Computed values

BaZn₃Al₂ intermetallic in Cmcm, orthorhombic | r2SCAN | modulus of rigidity (G): 27.6 GPa | Young's modulus E: 71.1 GPa | Poisson coefficient: 0.29 | ρ_calc: 5.23 g/cc | bulk modulus (K): 56.1 GPa | universal elastic anisotropy index: 0.72
Pb₃MgS₄ (lead magnesium sulfide) in Pm3̄m, cubic | r2SCAN+rVV10 | modulus of rigidity (G): 36 GPa | Young's modulus E: 90 GPa
Ca₂Co₁₂As₇ (calcium cobalt arsenide) in P6̄, hexagonal | r2SCAN | modulus of rigidity (G): 80.5 GPa | Young's modulus E: 204 GPa | Poisson coefficient: 0.27 | ρ_calc: 7.79 g/cc | bulk modulus (K): 144 GPa | universal elastic anisotropy index: 0.03
W₃Tc₇CoSi₅ (tungsten technetium cobalt silicide) in R3m, rhombohedral | r2SCAN | modulus of rigidity (G): 103 GPa | Young's modulus E: 274 GPa
Ti₄TaNi₅Sn₅ intermetallic in R3m, rhombohedral | r2SCAN | modulus of rigidity (G): 77.3 GPa | Young's modulus E: 196 GPa | Poisson coefficient: 0.27 | ρ_calc: 8.08 g/cc | bulk modulus (K): 142 GPa | universal elastic anisotropy index: 0.02
Zr₃AlN (zirconium aluminum nitride) in Cmcm, orthorhombic | r2SCAN | modulus of rigidity (G): 98 GPa | Young's modulus E: 240 GPa
rubidium hexafluorosilicate (Rb₂SiF₆) in Fm3̄m, cubic | r2SCAN+rVV10 | modulus of rigidity (G): 10.4 GPa | Young's modulus E: 27.5 GPa
GaGeO₃ in P2₁/c, monoclinic | r2SCAN | modulus of rigidity (G): 48 GPa | Young's modulus E: 126 GPa
Ba3Sb2O in Pbam | r2SCAN | modulus of rigidity (G): 20 GPa | Young's modulus E: 51 GPa
La3YN4 in P2/c | r2SCAN | modulus of rigidity (G): 66.3 GPa | Young's modulus E: 171 GPa | Poisson coefficient: 0.29 | ρ_calc: 6.61 g/cc | bulk modulus (K): 134 GPa | universal elastic anisotropy index: 0.49
Sc₆Si₂Se₃S in C2/m, monoclinic | r2SCAN | modulus of rigidity (G): 56.9 GPa | Young's modulus E: 140 GPa | Poisson coefficient: 0.23 | ρ_calc: 4.10 g/cc | bulk modulus (K): 85.5 GPa | universal elastic anisotropy index: 0.44
Hf₅Te₄ (hafnium telluride) in I4/m, tetragonal | r2SCAN | modulus of rigidity (G): 37 GPa | Young's modulus E: 98 GPa
LaNi₄P₃ (lanthanum nickel phosphide) in P4/mmm, tetragonal | PBEsol | modulus of rigidity (G): 42 GPa | Young's modulus E: 113 GPa
CsCeMnO₃ (cesium cerium manganese oxide) in Cmcm, orthorhombic | r2SCAN+U | modulus of rigidity (G): 16 GPa | Young's modulus E: 44 GPa
RuSn4Te2 in P-3m1 | PBEsol | modulus of rigidity (G): 15 GPa | Young's modulus E: 42 GPa
Ru₃Sc₃GeAs₂ in P6̄2m, hexagonal | r2SCAN | modulus of rigidity (G): 89.0 GPa | Young's modulus E: 226 GPa | Poisson coefficient: 0.27 | ρ_calc: 7.55 g/cc | bulk modulus (K): 166 GPa | universal elastic anisotropy index: 0.01
clinokurchatovite MgCaB₂O₅ | r2SCAN | modulus of rigidity (G): 60.9 GPa | Young's modulus E: 155 GPa | Poisson coefficient: 0.27 | ρ_calc: 3.01 g/cc | bulk modulus (K): 106 GPa | universal elastic anisotropy index: 0.59
TbMn₂Si₂ (terbium manganese silicide) in I4/mmm, tetragonal | r2SCAN | modulus of rigidity (G): 73 GPa | Young's modulus E: 170 GPa
PrMgNi4 in F-43m | r2SCAN | modulus of rigidity (G): 52.5 GPa | Young's modulus E: 138 GPa | Poisson coefficient: 0.31 | ρ_calc: 7.56 g/cc | bulk modulus (K): 123 GPa | universal elastic anisotropy index: 0.12
Pa2GeS in P4/mmm | r2SCAN | modulus of rigidity (G): 63.7 GPa | Young's modulus E: 163 GPa
Sc2TiMnRh2 in P-3m1 | PBEsol | modulus of rigidity (G): 72 GPa | Young's modulus E: 187 GPa
KYCu₂P₂ (potassium yttrium copper phosphide) in P3̄m1, trigonal | r2SCAN+rVV10 | modulus of rigidity (G): 44 GPa | Young's modulus E: 107 GPa
GaCr₃S₆ (gallium chromium sulfide) in I4₁/amd, tetragonal | r2SCAN | modulus of rigidity (G): 42 GPa | Young's modulus E: 106 GPa
Hf₂PdCu₃ intermetallic in P4mm, tetragonal | r2SCAN | modulus of rigidity (G): 57.7 GPa | Young's modulus E: 154 GPa | Poisson coefficient: 0.33 | ρ_calc: 11.7 g/cc | bulk modulus (K): 155 GPa | universal elastic anisotropy index: 1.8